{"formula": "tetragonal CaMnIrSi2", "sg": "I-4m2", "xc": "r²SCAN", "absolute local spin moment on Mn including SOC [μ_B]": 2.94, "net spin moment with SOC [μB per formula unit]": 2.70}
{"formula": "monoclinic CsAgNpBr5", "sg": "C2/c", "xc": "r2SCAN+U", "absolute local spin moment on Np including SOC [μ_B]": 3.65}
{"formula": "monoclinic Co4NiIr3", "sg": "C2/m", "xc": "r²SCAN", "absolute local spin moment on Co including SOC [μ_B]": 2.14, "absolute local spin moment on Ni including SOC [μ_B]": 0.80, "absolute local spin moment on Ir including SOC [μ_B]": 0.72, "net spin moment with SOC [μB per formula unit]": 11.12}
{"formula": "rhombohedral TlAc2US6", "sg": "R3", "xc": "r2SCAN+rVV10", "absolute local spin moment on U including SOC [μ_B]": 1.10}
{"formula": "tetragonal Y5Co2Bi", "sg": "I4/mcm", "xc": "r²SCAN", "absolute local spin moment on Co including SOC [μ_B]": 1.27}
{"formula": "hexagonal Hf2Fe3Pt", "sg": "P63/mmc", "xc": "r²SCAN", "absolute local spin moment on Hf including SOC [μ_B]": 0.16, "absolute local spin moment on Fe including SOC [μ_B]": 2.62}
{"formula": "CoSb2Se4", "sg": "C2/m", "xc": "r2SCAN+rVV10", "absolute local spin moment on Co including SOC [μ_B]": 2.38}
{"formula": "monoclinic Fr3CoO3", "sg": "P21/m", "xc": "r2SCAN+U+rVV10", "absolute local spin moment on Co including SOC [μ_B]": 2.65, "absolute local spin moment on O including SOC [μ_B]": 0.32}
{"formula": "VSbO4", "sg": "P21/c", "xc": "r²SCAN", "absolute local spin moment on V including SOC [μ_B]": 1.52}
{"formula": "RbCaUCl6", "sg": "P-31c", "xc": "r2SCAN+U", "absolute local spin moment on U including SOC [μ_B]": 2.61, "net spin moment with SOC [μB per formula unit]": 2.90}
{"formula": "trigonal Fe4CoIr7", "sg": "P-3m1", "xc": "r²SCAN", "absolute local spin moment on Fe including SOC [μ_B]": 3.06, "absolute local spin moment on Co including SOC [μ_B]": 2.00}
{"formula": "rhombohedral Ag3Bi3MnSe8", "sg": "R-3m", "xc": "r2SCAN+rVV10", "absolute local spin moment on Mn including SOC [μ_B]": 3.81, "net spin moment with SOC [μB per formula unit]": 3.29}
{"formula": "hexagonal La5Sn3", "sg": "P63/mcm", "xc": "r²SCAN", "absolute local spin moment on La including SOC [μ_B]": 0.24, "net spin moment with SOC [μB per formula unit]": 2.79}
{"formula": "monoclinic CaCoTeO5", "sg": "C2/c", "xc": "r2SCAN+U", "absolute local spin moment on Co including SOC [μ_B]": 2.47}
{"formula": "trigonal PbRu2O6", "sg": "P-31m", "xc": "r²SCAN", "absolute local spin moment on Ru including SOC [μ_B]": 1.33}
{"formula": "MnPuF6", "sg": "Fm-3m", "xc": "r2SCAN+U", "absolute local spin moment on Mn including SOC [μ_B]": 4.20, "absolute local spin moment on Pu including SOC [μ_B]": 3.47, "net spin moment with SOC [μB per formula unit]": 8.85}